With r²SCAN, we obtain for C<sub>10</sub>H<sub>14</sub>O<sub>5</sub> (P-1) a r2SCAN gap without the coupling of 3.35 eV.
With r²SCAN, we obtain for (NO)(BrF<sub>4</sub>) (I4cm) a r2SCAN gap without the coupling of 1.93 eV.
With r²SCAN, we obtain for C4H4KN3O5 (P21/c) a r2SCAN gap without the coupling of 3.92 eV.
Calculations on RbK4CuO2Se (P4/mmm) with r²SCAN yield a r2SCAN gap without the coupling of 1.49 eV.
With r²SCAN, we obtain for Fr<sub>2</sub>NiP<sub>2</sub> (Cmcm) a r2SCAN gap without the coupling of 0.69 eV.
With r²SCAN, we obtain for AgAuO<sub>2</sub> (Pmna) a r2SCAN gap without the coupling of 0.44 eV.
Calculations on Ba<sub>5</sub>Ga<sub>6</sub>F<sub>2</sub> (P-3c1) with r²SCAN yield a r2SCAN gap without the coupling of 0.75 eV.
With r²SCAN, we obtain for lead hexachloroplatinate (R-3m) a r2SCAN gap without the coupling of 1.64 eV.
With r²SCAN, we obtain for C<sub>14</sub>H<sub>16</sub>N<sub>2</sub>S<sub>2</sub> (P2<sub>1</sub>/c) a r2SCAN gap without the coupling of 3.56 eV.
With r²SCAN, we obtain for Li<sub>2</sub>AlF<sub>5</sub> (Cmcm) a r2SCAN gap without the coupling of 8.59 eV.
Calculations on Si3As4 (P-43m) with r²SCAN yield a r2SCAN gap without the coupling of 0.68 eV.
Calculations on Ba<sub>2</sub>ZnBi<sub>2</sub> (Cmc2<sub>1</sub>) with r²SCAN yield a r2SCAN gap without the coupling of 0.16 eV.
Calculations on HgHfSe<sub>2</sub> (R-3m) with r²SCAN yield a r2SCAN gap without the coupling of 0.62 eV.
Calculations on NaAcOsO<sub>6</sub> (P312) with r²SCAN yield a r2SCAN gap without the coupling of 1.35 eV.
Calculations on NbHS<sub>2</sub> (R3m) with r²SCAN yield a r2SCAN gap without the coupling of 1.91 eV.